DFT results

Crystal; Space group; System; Functional; Remark; Result; measured
rhombohedral CsLaS2; R-3m; -; HSEsol; -; "calculated E_g^dir 3.41 eV; volumetric mass density 4.41 g/cm3; ΔE vs. competing phases -123 meV atom⁻¹"; -
tetragonal TlRaLaF6; I4mm; -; DFT (r2SCAN); -; magnetic moment 0.0 Bohr magnetons per atom; -
hexagonal Li3Hg; P6/mmm; -; DFT (r2SCAN); -; "volumetric mass density 5.18 g/cm3; ΔE vs. competing phases 118 meV atom⁻¹; cohesive energy 1.47 eV per atom; N(E_F) 0.28 per eV per atom"; -
Al2O3: α-Al2O3 with 2 N added and 1 O removed, in charge state −2, structure a7ecc4; -; -; PBEsol; -; energy referenced to the starting point 0.03 eV; -
orthorhombic Ca3Ni; Pnma; -; DFT (PBE); -; enthalpy of formation -0.1 eV per atom; -
hexagonal beryllium; P63/mmc; -; DFT (r2SCAN); doubtful; λ_e-ph 0.171; electron–phonon coupling constant = 0.23 (by McMillan's formula, from measured Tc with mu* = 0.13)
trigonal Ga2PSb; P3m1; on the lattice of In2PSb; rSCAN; -; density of electronic states g(E) within roughly 0.2 eV on either side of the Fermi level 0.068 states/eV per atom; -
monoclinic Pb2SnF6; P2/c; -; r2SCAN+rVV10; -; "min ω_opt(Γ) 26 cm⁻¹; highest phonon frequency at Γ with the non-analytical term correction 442 cm⁻¹; minimum eigenvalue of the static dielectric tensor 15.66"; -